Q: What does r2SCAN+U give for GdFeO3-type TbVO3 (remark: 4f levels left out)?
A: The calculated Kane energy of the transition across the least direct gap is 0.00 eV, the calculated height of the onset of absorption above the band gap is 0.23 eV, the birefringence at 589 nm is 0.800 and the refractive index at 589 nm is 2.12.